DFT results

GeNiSn$_2$Sr in I4mm by PBEsol+DMFT -> electronic heat capacity coefficient γ 3.585 mJ/(mol K²)